Calculated properties

## α-Bi2O5Se in Aem2
an independent-particle absorption spectrum (r2SCAN, shifted to HSE06's gap) results
calculated offset of the absorption edge above Eg: 0.26 eV
refractive-index anisotropy at 589 nm: 0.077
real part of the complex refractive index at 589 nm: 2.18